DFT results

With HSE06 + spin-orbit coupling, we obtain for BiInTe [Pnma, orthorhombic] a undoped Seebeck coefficient (a, 300 K) of -265 μV/K, a undoped Seebeck coefficient (a, 600 K) of -215 μV/K, a undoped Seebeck coefficient (a, 900 K) of -202 μV/K, a undoped Seebeck coefficient (b, 300 K) of -266 μV/K, a undoped Seebeck coefficient (b, 600 K) of -91 μV/K and a undoped Seebeck coefficient (b, 900 K) of -55 μV/K.
With r2SCAN meta-GGA, we obtain for Mg on Ga's site next to Si on Ga's site in beta-Ga2O3 [C2/m] a transition level above valence band (+1/0) of -0.08 eV.
Calculations on FeO4SnZn [P4_122, tetragonal] with r2SCAN+U yield a field gradient Vzz (Zn) of 2.12 ×10²¹ V/m², a field gradient's asymmetry (Zn) of 0.82, a quadrupole coupling size (Zn) of 6.24 MHz, a highest NQR line (Zn) of 1.70 MHz, a field gradient Vzz (Fe) of 18.6 ×10²¹ V/m² and a field gradient's asymmetry (Fe) of 0.41.
Calculations on P2Ra2Zn [Ibam, orthorhombic] with r2SCAN+rVV10 yield a hole mass (along c) of 0.18 m_e and a hole mass (along a) of 2.1 m_e.
Calculations on FePt5Rh4 [Pmmm, orthorhombic] with r2SCAN + spin-orbit coupling yield a magnetic hardness parameter of 2.32, a bound on the energy product of 67 kJ/m³ and a spin magnetisation of 0.58 T.
Calculations on COZr2 [Fd-3m, cubic] with r2SCAN meta-GGA yield a density of 6.90 g/cm³, an energy above competing phases of 24 meV/atom, a cohesive energy of 7.43 eV/atom and a states at Fermi level of 0.23 per eV per atom.
Calculations on Ti substituting for Zr in Mg2ZrIr3 [P2/m] (1 in 8) with HSE06 hybrid DFT yield a density of states within about 0.4 eV of the Fermi level of 0.244 states/eV per atom.
Calculations on zinc fluorotitanate [Fm-3m, cubic] with vdW-DF2 (remark: doubtful) yield a hole mass (harmonic mean over directions) of 1.269 m_e.